Calculated properties

1. SrCaAgZn (Amm2, orthorhombic): r²SCAN elastic stiffness constant C11 53.1 GPa, elastic stiffness constant C12 27.0 GPa, elastic stiffness constant C13 23.9 GPa, elastic stiffness constant C22 39.6 GPa, elastic stiffness constant C23 24.0 GPa, elastic stiffness constant C33 39.8 GPa
2. LaIn₂Sn (P4/mmm, tetragonal): r²SCAN elastic stiffness constant C11 88.1 GPa, elastic stiffness constant C12 43.9 GPa, elastic stiffness constant C13 40.1 GPa, elastic stiffness constant C33 83.0 GPa, elastic stiffness constant C44 30.6 GPa, elastic stiffness constant C66 27.6 GPa
3. Cr2ReO6 (P42/mnm): r2SCAN+U elastic stiffness constant C11 306 GPa, elastic stiffness constant C12 207 GPa, elastic stiffness constant C13 161 GPa, elastic stiffness constant C33 489 GPa, elastic stiffness constant C44 130 GPa, elastic stiffness constant C66 227 GPa
4. Pb₃GeO₅ (P2₁, monoclinic): r²SCAN elastic stiffness constant C46 1.8 GPa
5. Ni₂Ir (C2/m, monoclinic): r²SCAN elastic stiffness constant C46 -15.0 GPa
6. In(NH3)(NH2)F2 (P21/c): r2SCAN+rVV10 elastic stiffness constant C11 63.9 GPa, elastic stiffness constant C12 35.8 GPa, elastic stiffness constant C13 30.0 GPa, elastic stiffness constant C22 87.2 GPa, elastic stiffness constant C23 40.4 GPa, elastic stiffness constant C33 49.4 GPa
7. Ba2RhInN (P4/mmm): r2SCAN+rVV10 (remark: elastically unstable) elastic stiffness constant C11 86.9 GPa, elastic stiffness constant C12 17.3 GPa, elastic stiffness constant C13 32.7 GPa, elastic stiffness constant C33 237 GPa, elastic stiffness constant C44 24.8 GPa, elastic stiffness constant C66 -1.5 GPa
8. Mg7Si8O22F2 (Pnnm): r²SCAN elastic stiffness constant C44 41.3 GPa, elastic stiffness constant C55 71.2 GPa, elastic stiffness constant C66 40.1 GPa
9. La3Pt4Ge2Si2 (Immm): r²SCAN elastic stiffness constant C44 40.0 GPa, elastic stiffness constant C55 46.9 GPa, elastic stiffness constant C66 28.5 GPa
10. Mg2MnPd8 (C2/m): r²SCAN elastic stiffness constant C11 227 GPa, elastic stiffness constant C12 121 GPa, elastic stiffness constant C13 82.7 GPa, elastic stiffness constant C22 186 GPa, elastic stiffness constant C23 125 GPa, elastic stiffness constant C33 223 GPa
11. Ti₅CrGa₂ (P-4m2, tetragonal): r²SCAN elastic stiffness constant C11 209 GPa, elastic stiffness constant C12 74.8 GPa, elastic stiffness constant C13 59.4 GPa, elastic stiffness constant C33 230 GPa, elastic stiffness constant C44 60.1 GPa, elastic stiffness constant C66 59.7 GPa
12. C9H8MnO6 (P21): r2SCAN+rVV10 elastic stiffness constant C44 16.5 GPa, elastic stiffness constant C55 8.6 GPa, elastic stiffness constant C66 14.2 GPa, elastic stiffness constant C15 6.9 GPa, elastic stiffness constant C25 3.8 GPa, elastic stiffness constant C35 3.6 GPa
13. Sc₃Ag₄Ge₂Si₂ (Immm, orthorhombic): r²SCAN elastic stiffness constant C11 175 GPa, elastic stiffness constant C12 75.6 GPa, elastic stiffness constant C13 65.7 GPa, elastic stiffness constant C22 164 GPa, elastic stiffness constant C23 75.2 GPa, elastic stiffness constant C33 188 GPa
14. ordered Mg₀.₇₅Cd₀.₂₅ (P6₃/mmc, hexagonal): r²SCAN elastic stiffness constant C11 74.3 GPa, elastic stiffness constant C12 33.0 GPa, elastic stiffness constant C13 27.4 GPa, elastic stiffness constant C33 86.9 GPa, elastic stiffness constant C44 30.4 GPa
15. Sc₆CuAl₅ (Cmmm, orthorhombic): r²SCAN elastic stiffness constant C11 176 GPa, elastic stiffness constant C12 -0.4 GPa, elastic stiffness constant C13 75.8 GPa, elastic stiffness constant C22 178 GPa, elastic stiffness constant C23 72.4 GPa, elastic stiffness constant C33 104 GPa
16. C₈H₂₁NO₄S (P-1, triclinic): r2SCAN+rVV10 elastic stiffness constant C44 6.9 GPa, elastic stiffness constant C55 5.0 GPa, elastic stiffness constant C66 12.2 GPa, elastic stiffness constant C14 -1.7 GPa, elastic stiffness constant C15 0.5 GPa, elastic stiffness constant C16 -1.2 GPa
17. V₂Ni₃Pt₄ (C2/m, monoclinic): r²SCAN elastic stiffness constant C44 147 GPa, elastic stiffness constant C55 97.9 GPa, elastic stiffness constant C66 149 GPa, elastic stiffness constant C15 30.7 GPa, elastic stiffness constant C25 6.5 GPa, elastic stiffness constant C35 -43.5 GPa
18. Zr2MnGe2 (C2/m): r²SCAN elastic stiffness constant C11 204 GPa, elastic stiffness constant C12 83.1 GPa, elastic stiffness constant C13 60.7 GPa, elastic stiffness constant C22 208 GPa, elastic stiffness constant C23 87.9 GPa, elastic stiffness constant C33 247 GPa
19. Sr₃Pd₂ (R-3, rhombohedral): r²SCAN elastic stiffness constant C11 47.8 GPa, elastic stiffness constant C12 16.9 GPa, elastic stiffness constant C13 22.0 GPa, elastic stiffness constant C33 59.6 GPa, elastic stiffness constant C44 16.5 GPa, elastic stiffness constant C14 -2.0 GPa
20. NdP₅O₁₄ (P2₁/c, monoclinic): r²SCAN elastic stiffness constant C44 30.4 GPa, elastic stiffness constant C55 52.9 GPa, elastic stiffness constant C66 27.3 GPa, elastic stiffness constant C15 -14.3 GPa, elastic stiffness constant C25 -7.4 GPa, elastic stiffness constant C35 -17.4 GPa
21. Sr₂Ni₃Si₂ (Pmma, orthorhombic): r²SCAN elastic stiffness constant C11 95.7 GPa, elastic stiffness constant C12 59.6 GPa, elastic stiffness constant C13 64.3 GPa, elastic stiffness constant C22 165 GPa, elastic stiffness constant C23 38.3 GPa, elastic stiffness constant C33 110 GPa
22. CdTlSb (Pnma, orthorhombic): r2SCAN+rVV10 elastic stiffness constant C11 42.6 GPa, elastic stiffness constant C12 34.3 GPa, elastic stiffness constant C13 43.4 GPa, elastic stiffness constant C22 64.5 GPa, elastic stiffness constant C23 37.2 GPa, elastic stiffness constant C33 57.8 GPa
23. FePt5Ga2 (Cmmm): r²SCAN elastic stiffness constant C11 294 GPa, elastic stiffness constant C12 179 GPa, elastic stiffness constant C13 186 GPa, elastic stiffness constant C22 306 GPa, elastic stiffness constant C23 182 GPa, elastic stiffness constant C33 293 GPa
24. Y₃Pd₇ (C2/m, monoclinic): r²SCAN elastic stiffness constant C44 54.3 GPa, elastic stiffness constant C55 37.9 GPa, elastic stiffness constant C66 60.5 GPa, elastic stiffness constant C15 12.0 GPa, elastic stiffness constant C25 12.2 GPa, elastic stiffness constant C35 -12.3 GPa
25. Cd₃(BO₃)₂ (Pnnm, orthorhombic): r²SCAN elastic stiffness constant C44 24.8 GPa, elastic stiffness constant C55 46.4 GPa, elastic stiffness constant C66 40.7 GPa
26. PdAuF₅ (P-1, triclinic): r²SCAN elastic stiffness constant C45 -15.5 GPa, elastic stiffness constant C46 -1.3 GPa, elastic stiffness constant C56 4.5 GPa
27. MgTaRu₂ (P4/mmm, tetragonal): r²SCAN elastic stiffness constant C11 377 GPa, elastic stiffness constant C12 129 GPa, elastic stiffness constant C13 102 GPa, elastic stiffness constant C33 258 GPa, elastic stiffness constant C44 74.5 GPa, elastic stiffness constant C66 105 GPa
28. Rb2CuCr4O14·2H2O (P-1): r²SCAN elastic stiffness constant C45 1.3 GPa, elastic stiffness constant C46 -2.2 GPa, elastic stiffness constant C56 -2.4 GPa
29. SnGe₂Te₂Se (Cmc2₁, orthorhombic): r2SCAN+rVV10 (remark: elastically unstable) elastic stiffness constant C44 -1.2 GPa, elastic stiffness constant C55 9.5 GPa, elastic stiffness constant C66 -5.0 GPa
30. SrRuTeO₆ (P312, trigonal): r2SCAN and HSE06 elastic stiffness constant C11 230 GPa, elastic stiffness constant C12 122 GPa, elastic stiffness constant C13 56.0 GPa, elastic stiffness constant C33 107 GPa, elastic stiffness constant C44 39.8 GPa, elastic stiffness constant C15 -15.1 GPa
31. Ba₄RhAg₂ (C2/m, monoclinic): r²SCAN elastic stiffness constant C11 38.1 GPa, elastic stiffness constant C12 18.3 GPa, elastic stiffness constant C13 15.8 GPa, elastic stiffness constant C22 36.5 GPa, elastic stiffness constant C23 15.4 GPa, elastic stiffness constant C33 20.2 GPa
32. C₁₀H₂₄Cl₄CuN₄S₂ (P-1, triclinic): r2SCAN+rVV10 elastic stiffness constant C11 28.1 GPa, elastic stiffness constant C12 5.6 GPa, elastic stiffness constant C13 8.3 GPa, elastic stiffness constant C22 78.6 GPa, elastic stiffness constant C23 13.6 GPa, elastic stiffness constant C33 16.3 GPa